DFT results

When GaV<sub>3</sub>C in Cmcm is calculated with r²SCAN, the plasma frequency is 2.7 eV, the ⟨v_F²⟩^(1/2) is 0.25 ×10⁶ m/s, the total DOS at the Fermi level (both spins) is 0.53 per eV per atom, the λ<sub>ep</sub> is 0.51, the electron–phonon transport coupling constant λ<sub>tr</sub> is 0.52 and the median phonon energy weighted by α_tr²F(ω)/ω is 25 meV.
When YRh4Ge2 in Pnma is calculated with PBEsol, the plasma frequency is 2.0 eV, the ⟨v_F²⟩^(1/2) is 0.24 ×10⁶ m/s, the logarithmic moment ω<sub>ln</sub> of the Eliashberg function is 13 meV, the α²F(ω)/ω-weighted RMS phonon energy is 16 meV, the Eliashberg function moment 2∫ω α²F(ω) dω is 72 meV² and the phonon energy ħω where cumulative λ(ω) reaches λ/2 is 13 meV.